Task: estimate the PBE+D3 result for trigonal selenium [P3<sub>2</sub>21].
Answer: unit cell volume (3 atoms) 77.30 Å³

Q: What does PBEsol give for CdZn3Se2Te2 [Pm]?
A: The unit cell volume is 212.1 Å³ and the number of formula units Z is 1.

Q: What does PBE give for TaC (tantalum carbide) [P3m1]?
A: The unit cell volume (20 atoms) is 282.0 Å³.

Task: estimate the HSE06 result for BeMg<sub>2</sub>Te<sub>2</sub>Se [Cm].
Answer: unit cell volume (Z = 4) 658.4 Å³

Task: estimate the GAM result for Nb<sub>2</sub>Pd<sub>4</sub>InGa [Pmmm].
Answer: unit cell volume 133.3 Å³ and number of atoms in the cell 8

Task: estimate the r2SCAN result for GaAl<sub>2</sub>P<sub>2</sub>Sb [Cm].
Answer: unit cell volume (Z = 2) 276.7 Å³

Q: What does EAM (force field) give for Ni2CuAl2 [P3m1]?
A: The unit cell volume (5 atoms) is 75.13 Å³.

Q: What does r2SCAN give for Heusler Co2TiSn [Fm-3m]?
A: The unit cell volume is 222.2 Å³, the number of formula units Z is 4 and the volume per atom is 13.89 Å³.

Task: estimate the r2SCAN result for Sc2InN [Cmcm].
Answer: unit cell volume (Z = 4) 269.6 Å³

Task: estimate the PET-OMAD-S (machine-learned potential) result for InAl<sub>3</sub>As<sub>4</sub> [Pm].
Answer: unit cell volume (8 atoms) 192.9 Å³ and volume per atom 24.11 Å³

Task: estimate the PET-OMat-S (machine-learned potential) result for ScGa<sub>4</sub>Al<sub>3</sub>N<sub>8</sub> [Pm].
Answer: unit cell volume 186.9 Å³ and number of formula units Z 1

Q: What does PET-OMat-S (machine-learned potential) give for CsKReBr<sub>6</sub> [F-43m] (remark: not the ground state)?
A: The unit cell volume is 1293 Å³ and the number of formula units Z is 4.